{"compound": "BiSn3Zn4Ba2", "space_group": "P-4m2", "method": "r²SCAN", "unit cell volume (10 atoms) [Å³]": 263.8}
{"compound": "MoSi2-type CuHf2", "method": "PET-OMat-S (machine-learned potential)", "unit cell volume (Z = 2) [Å³]": 112.2, "volume per atom [Å³]": 18.69}